Computed values

| Formula | Space group | System | Theory | Calculated E_gap [eV] |
|---|---|---|---|---|
| NaCeTiO4 | P4/nmm | - | HSE06 | 1.82 |
| Bi2O2S | Pnnm | - | HSE06 | 1.53 |
| Fe₃Pt₂Pd₅ | P4/mmm, no. 123 | lattice parameters set to Fe₃Pt₂Ni₅ values | PBEsol+DMFT | 0.00 |
| Ga4Se3S | Cm | +0.75% shear strain between [010] and [100] | HSE06@PBE | 1.89 |